Computed values

PET-OMat-S+D3(BJ) (machine-learned potential) gives Cd3SSeTe (P3m1, no. 156) a unit-cell volume of 352.4 Å³ and a number of atoms in the cell of 12.

PET-MAD-S 1.6 (machine-learned potential) predicts that SnTe2 (tin ditelluride) (Fd-3m, no. 227) has a unit-cell volume (48 atoms) of 1616 Å³.

r2SCANh predicts that Ca8Mg8(AsO4)7(SeO4)F8 (C2) has a unit-cell volume of 1553 Å³ and a number of formula units Z of 2.

rev-vdW-DF2 predicts that VHfS3Te (P3m1, no. 156) has a unit-cell volume (Z = 1) of 131.6 Å³.

PBEsol predicts that VZr4N5 (R-3m, no. 166) has a unit-cell volume (hexagonal axes) of 333.4 Å³ and a number of atoms in the cell of 30.

r2SCAN gives Ba3AlO5 (Pnma) a unit-cell volume of 618.1 Å³ and a number of formula units Z of 4.

PBEsol predicts that Al6TiHf (P-6m2, no. 187) has a unit-cell volume of 129.5 Å³ and a number of formula units Z of 1.

r2SCAN gives HfTa2NbO8 (Imm2) a unit-cell volume (Z = 2) of 287.4 Å³.